DFT results

Calculations on In2GaAlO6 (P-6m2) with PBE yield a volume of the conventional unit cell of 116.3 Å³, a number of formula units Z of 1 and a volume per atom of 11.63 Å³. With PBEsol, we obtain for CuIr2Sn2 (C2/m, monoclinic) a volume of the conventional unit cell of 175.3 Å³ and a number of formula units Z of 2. Calculations on Ga5AlP4As2 (P3m1) with HSE06 yield a volume of the conventional unit cell of 258.4 Å³ and a number of formula units Z of 1. With optB86b-vdW, we obtain for Ta2ReS6 (Cm, monoclinic) a volume of the conventional unit cell of 332.8 Å³ and a number of atoms in the cell of 18. With PET-MAD-S 1.6 (machine-learned potential), we obtain for NbW2Re4 (I4mm, tetragonal) a volume of the conventional unit cell (Z = 2) of 216.5 Å³. Calculations on InTi2S4I (P4/mmm, tetragonal) with SevenNet-l3i5 (machine-learned potential) yield a volume of the conventional unit cell of 215.9 Å³, a number of atoms in the cell of 8 and a volume per atom of 26.98 Å³. With HSE06, we obtain for Cr2GaC (C2/m, monoclinic) (remark: doubtful) a volume of the conventional unit cell (Z = 2) of 100.9 Å³. With r²SCAN, we obtain for Pt3ZnSb2 (Cmcm, orthorhombic) a volume of the conventional unit cell (Z = 4) of 465.4 Å³. With r²SCAN, we obtain for MgCr4S8 (F-43m) a volume of the conventional unit cell of 978.1 Å³ and a number of formula units Z of 4. With HSE06, we obtain for PuPd3C (Pm-3m, cubic) a volume of the conventional unit cell (Z = 1) of 79.37 Å³. With PBEsol, we obtain for Ga4C3 (R-3m, rhombohedral) a volume of the conventional unit cell (hexagonal axes) of 257.2 Å³ and a number of formula units Z of 3. With r2SCAN+D4, we obtain for hexagonal P4O10 (R3c) a volume of the conventional unit cell (hexagonal axes) of 1160 Å³ and a number of formula units Z of 6. With HSE06, we obtain for ordered Sr2AsCl0.5Br0.5 (P1, triclinic) a volume of the conventional unit cell of 780.7 Å³, a number of atoms in the cell of 24 and a volume per atom of 32.53 Å³. Calculations on KScHf2O6 (Amm2) with SevenNet-l3i5 (machine-learned potential) yield a volume of the conventional unit cell of 280.0 Å³ and a number of atoms in the cell of 20. Calculations on KNa5(PO4)2 (P21) with r²SCAN yield a volume of the conventional unit cell of 450.2 Å³, a number of formula units Z of 2 and a volume per atom of 14.07 Å³. With r²SCAN, we obtain for PdRu2O4 (P21/c) a volume of the conventional unit cell of 317.5 Å³ and a number of atoms in the cell of 28. With r2SCAN+D3, we obtain for PdCrO2 (R-3m) a volume of the conventional unit cell (hexagonal axes) of 132.5 Å³, a number of atoms in the cell of 12 and a volume per atom of 11.04 Å³. Calculations on Ni2NbSb (Fm-3m, cubic) with r²SCAN yield a volume of the conventional unit cell (Z = 4) of 233.6 Å³ and a volume per atom of 14.60 Å³. With r²SCAN, we obtain for Na2SO4 (Cmcm, orthorhombic) a volume of the conventional unit cell (28 atoms) of 344.7 Å³ and a volume per atom of 12.31 Å³. With MACE-MPA-0 (machine-learned potential), we obtain for KCdI3 (Pm-3m, cubic) a volume of the conventional unit cell of 215.1 Å³ and a number of formula units Z of 1. Calculations on LiH2At (Cmcm) with r2SCAN+rVV10 yield a volume of the conventional unit cell (Z = 4) of 337.1 Å³ and a volume per atom of 21.07 Å³. Calculations on Na9Pb4 (Cmcm, orthorhombic) with PBEsol yield a volume of the conventional unit cell (Z = 4) of 1512 Å³. With PBEsol, we obtain for Ba2LuWO6 (P4/mmm, tetragonal) a volume of the conventional unit cell (Z = 1) of 143.4 Å³. Calculations on HfZrSn2Se8 (I-4m2) with LDA yield a volume of the conventional unit cell (24 atoms) of 635.7 Å³ and a volume per atom of 26.49 Å³. Calculations on Y3Cu3Si (C2/m, monoclinic) with r²SCAN yield a volume of the conventional unit cell of 565.6 Å³ and a number of formula units Z of 4. Calculations on PdSiS (Pca21) with r2SCAN+rVV10 yield a volume of the conventional unit cell of 195.4 Å³ and a number of atoms in the cell of 12. Calculations on Mg4PdPtCu6 (R-3m, rhombohedral) with PET-OMat-S (machine-learned potential) yield a volume of the conventional unit cell (hexagonal axes) of 541.5 Å³ and a number of atoms in the cell of 36. Calculations on Li2Os3B2 (Pbam) with PBE yield a volume of the conventional unit cell of 157.4 Å³, a number of formula units Z of 2 and a volume per atom of 11.24 Å³. With r2SCAN+rVV10, we obtain for Li3MgF2 (R-3m, rhombohedral) a volume of the conventional unit cell (hexagonal axes, 36 atoms) of 455.4 Å³. Calculations on Cs3PrDy2S6 (C2/m, monoclinic) with r2SCAN+rVV10 yield a volume of the conventional unit cell of 707.5 Å³ and a number of formula units Z of 2. With r²SCAN, we obtain for Sr2Ga2Te5 (Cc) a volume of the conventional unit cell (Z = 4) of 1264 Å³ and a volume per atom of 35.11 Å³. Calculations on LaCu2Ge2 (I4/mmm, tetragonal) with r2SCAN+rVV10 yield a volume of the conventional unit cell (10 atoms) of 178.6 Å³.